First-principles data

Task: estimate the r2SCAN+D3(BJ) result for Ga4Al4TeSe3S4 (space group P3m1).
Answer: conventional cell volume (16 atoms) 382.4 Å³